Simulation summary

scandium(III) telluride (Sc<sub>2</sub>Te<sub>3</sub>) in Fddd, F substitutional on Te (FTe), 16e site, x = 0.38, y = 0.12, z = 0.12, in the growth limit that most favours the defect by r2SCAN+rVV10 with HSE06 band edges → energy of defect formation with the Fermi level at the gap centre 1.21 eV
(11-1)-oriented Lu<sub>2</sub>O<sub>4</sub> surface in C2/m, O termination above O and Lu by r²SCAN → height of occupied surface states above the valence-band maximum (VBM) 0.45 eV, scalar surface stress ½ Tr f (positive if tensile) 1.7 N/m
AgAlSr<sub>2</sub> in P2<sub>1</sub>/m by r²SCAN → bulk modulus B<sub>0</sub> 29 GPa
chromium monoboride (CrB) in Pnma by r2SCAN+SOC → Cr orbital magnetic moment (spin quantization axis along [−0.55 1 0]) -0.011 Bohr magnetons, chromium orbital moment m<sub>orb</sub> for S ∥ c -0.007 Bohr magnetons
ZnIn2TiO6 in R3, -3% uniaxial strain along [0001] by HSE → calculated band gap 3.98 eV
O<sub>6</sub>P<sub>4</sub>S in P2<sub>1</sub>/c by r2SCAN+rVV10 → energy above the convex hull 128 meV atom⁻¹, E<sub>coh</sub> 4.68 eV per atom, crystal density 2.39 g/cm3
HfMn<sub>4</sub>Ta<sub>5</sub> in P4/mmm by r²SCAN → resistivity–mean free path product along the worst axis 24.5 ×10⁻¹⁶ Ω m²
Mn<sub>5</sub>O<sub>8</sub>Sn in C2 by r2SCAN+U → energy separation to the next valence band of the same spin 0.05 eV